Computed values

At the r2SCAN+rVV10 level, Mn2PdTe4 (Fd-3m) shows a unit-cell volume (Z = 8) of 1436 Å³.
According to DFT-PBEsol, As1 Hf2 Mg2 Sb1 (Cmcm, #63) has a cell volume of 507.0 Å³ and a number of formula units Z of 4.
At the vdW-DF level, YInGa2O6 (P-3m1) shows a unit-cell volume (10 atoms) of 129.2 Å³.
According to DFT-r2SCAN, Al1 Ca1 Ga1 Ir1 (R3m, #160) has a unit cell volume (hexagonal axes) of 250.4 Å³, a number of atoms in the cell of 12 and a volume per atom of 20.87 Å³.